First-principles data

compound & symmetry & method & remark & result \\
\hline
Ba$_2$BeO$_3$ & Cmce & DFT (r2SCAN) & - & unit cell volume 747.8 Å³; number of atoms in the cell 48 \\
KRbCrH$_5$ & Pmmm & PET-OMat-S (machine-learned potential) & not the ground state & unit cell volume 138.5 Å³; number of formula units Z 1 \\